First-principles data

## NaGaS2 (I-42d)
vdW-DF3-opt2 results
net spin moment: 0.00 μB per atom

## SrAg2H (P-6m2)
r²SCAN results
net spin moment: 0.00 μB per atom

## W2B7 (P321)
r²SCAN results
net spin moment: 0.00 μB per atom

## NbMoB4 (Immm)
r²SCAN results
net spin moment: 0.00 μB per atom